Calculated properties

When ordered Ge0.5Si0.5O2 [P2221] is calculated with AM05, the volume of the conventional unit cell (12 atoms) is 189.3 Å³. We ran r2SCAN meta-GGA on NbRuCN [Amm2] and found that its volume of the conventional unit cell (16 atoms) is 168.7 Å³ and its volume per atom is 10.54 Å³.